First-principles data

r²SCAN run on CuIr₃Ti₄ (#69) finished: titanium electric field gradient (V_zz) = 0.67 ×10²¹ V/m², EFG asymmetry (Ti) = 0.64, abs(C_Q) for Ti = 3.99 MHz, position of the highest-frequency peak in the titanium NQR spectrum = 0.818 MHz, copper electric field gradient (V_zz) = 3.74 ×10²¹ V/m², EFG asymmetry (Cu) = 0.27
r2SCAN+rVV10 run on HgAc₂O₂S₂ (#164) finished: actinium electric field gradient (V_zz) = -6.77 ×10²¹ V/m², EFG asymmetry (Ac) = 0.00, oxygen electric field gradient (V_zz) = -1.53 ×10²¹ V/m², EFG asymmetry (O) = 0.00, abs(C_Q) for O = 0.948 MHz, position of the highest-frequency peak in the oxygen NQR spectrum = 0.284 MHz
r²SCAN run on BaZnIn3 (I-4m2) finished: barium electric field gradient (V_zz) = 3.38 ×10²¹ V/m², EFG asymmetry (Ba) = 0.00, abs(C_Q) for Ba = 19.3 MHz, position of the highest-frequency peak in the barium NQR spectrum = 9.64 MHz, zinc electric field gradient (V_zz) = -3.59 ×10²¹ V/m², EFG asymmetry (Zn) = 0.00
r²SCAN run on YTa6Sn6 (P6/mmm) finished: yttrium electric field gradient (V_zz) = -2.69 ×10²¹ V/m², EFG asymmetry (Y) = 0.00, tantalum electric field gradient (V_zz) = -31.8 ×10²¹ V/m², EFG asymmetry (Ta) = 0.89, abs(C_Q) for Ta = 2434 MHz, position of the highest-frequency peak in the tantalum NQR spectrum = 477 MHz
r²SCAN run on SrThP₂O₈ (#5) finished: strontium electric field gradient (V_zz) = -7.02 ×10²¹ V/m², EFG asymmetry (Sr) = 0.29, abs(C_Q) for Sr = 51.8 MHz, position of the highest-frequency peak in the strontium NQR spectrum = 8.57 MHz, thorium electric field gradient (V_zz) = -46.7 ×10²¹ V/m², EFG asymmetry (Th) = 0.08
r²SCAN run on InCu₂Ca₈ (#12) finished: copper electric field gradient (V_zz) = -0.97 ×10²¹ V/m², EFG asymmetry (Cu) = 0.19, abs(C_Q) for Cu = 5.18 MHz, position of the highest-frequency peak in the copper NQR spectrum = 2.61 MHz, indium electric field gradient (V_zz) = -0.36 ×10²¹ V/m², EFG asymmetry (In) = 0.83
r²SCAN run on In₆PtGe₂ (#189) finished: germanium electric field gradient (V_zz) = 2.65 ×10²¹ V/m², EFG asymmetry (Ge) = 0.00, abs(C_Q) for Ge = 12.5 MHz, position of the highest-frequency peak in the germanium NQR spectrum = 2.09 MHz
r²SCAN run on MgTi2MnIr2Ga2 (P-4m2) finished: magnesium electric field gradient (V_zz) = -0.46 ×10²¹ V/m², EFG asymmetry (Mg) = 0.00, abs(C_Q) for Mg = 2.19 MHz, position of the highest-frequency peak in the magnesium NQR spectrum = 0.658 MHz, titanium electric field gradient (V_zz) = 0.73 ×10²¹ V/m², EFG asymmetry (Ti) = 0.56
r2SCAN+rVV10 run on InCa₃As₃ (#62) finished: indium electric field gradient (V_zz) = -1.80 ×10²¹ V/m², EFG asymmetry (In) = 0.55, abs(C_Q) for In = 33.6 MHz, position of the highest-frequency peak in the indium NQR spectrum = 5.46 MHz
r²SCAN run on Ni₄LaSrSi₂ (#187) finished: strontium electric field gradient (V_zz) = -9.86 ×10²¹ V/m², EFG asymmetry (Sr) = 0.00, abs(C_Q) for Sr = 72.7 MHz, position of the highest-frequency peak in the strontium NQR spectrum = 12.1 MHz, lanthanum electric field gradient (V_zz) = -18.4 ×10²¹ V/m², EFG asymmetry (La) = 0.00
r²SCAN run on CaPt5As (P4/mmm) finished: calcium electric field gradient (V_zz) = -0.20 ×10²¹ V/m², EFG asymmetry (Ca) = 0.00, abs(C_Q) for Ca = 0.201 MHz, position of the highest-frequency peak in the calcium NQR spectrum = 0.043 MHz, arsenic electric field gradient (V_zz) = 3.89 ×10²¹ V/m², EFG asymmetry (As) = 0.00
r²SCAN run on PuLa₂Ca₃N₆ (#12) finished: lanthanum electric field gradient (V_zz) = 13.1 ×10²¹ V/m², EFG asymmetry (La) = 0.39, abs(C_Q) for La = 65.2 MHz, position of the highest-frequency peak in the lanthanum NQR spectrum = 13.8 MHz
r²SCAN run on Bi2AmO4I (P4/mmm) finished: bismuth electric field gradient (V_zz) = -18.2 ×10²¹ V/m², EFG asymmetry (Bi) = 0.00, abs(C_Q) for Bi = 186 MHz, position of the highest-frequency peak in the bismuth NQR spectrum = 31.0 MHz, oxygen electric field gradient (V_zz) = 6.87 ×10²¹ V/m², EFG asymmetry (O) = 0.79
r²SCAN run on CeSrLiS₃ (#62) finished: lithium electric field gradient (V_zz) = 0.073 ×10²¹ V/m², EFG asymmetry (Li) = 0.50, abs(C_Q) for Li = 0.071 MHz, position of the highest-frequency peak in the lithium NQR spectrum = 0.037 MHz, strontium electric field gradient (V_zz) = -1.44 ×10²¹ V/m², EFG asymmetry (Sr) = 0.23
r²SCAN run on Al₂RhTa (#123) finished: tantalum electric field gradient (V_zz) = 19.4 ×10²¹ V/m², EFG asymmetry (Ta) = 0.00, abs(C_Q) for Ta = 1485 MHz, position of the highest-frequency peak in the tantalum NQR spectrum = 318 MHz, rhodium electric field gradient (V_zz) = 6.82 ×10²¹ V/m², EFG asymmetry (Rh) = 0.00
r²SCAN run on RuBiYO₆ (#163) finished: ruthenium electric field gradient (V_zz) = -0.33 ×10²¹ V/m², EFG asymmetry (Ru) = 0.00, abs(C_Q) for Ru = 3.70 MHz, position of the highest-frequency peak in the ruthenium NQR spectrum = 1.11 MHz, oxygen electric field gradient (V_zz) = 8.29 ×10²¹ V/m², EFG asymmetry (O) = 0.55